Computed values

Within SevenNet-0 (machine-learned potential), SrNi2Ga2 (I4/mmm) is found to have a volume of the conventional unit cell (10 atoms) of 188.2 Å³.
AlSc4N5 (C2/m, no. 12) was studied in r²SCAN+rVV10, where its volume of the conventional unit cell equals 214.8 Å³ and its number of formula units Z equals 2.
Within SevenNet-0 (machine-learned potential), Bi2InO4F (C2/m) is found to have a conventional cell volume of 231.5 Å³ and a number of formula units Z of 2.
Within PBEsol, bcc Sn (Im-3m) is found to have a unit cell volume of 52.04 Å³ and a number of atoms in the cell of 2.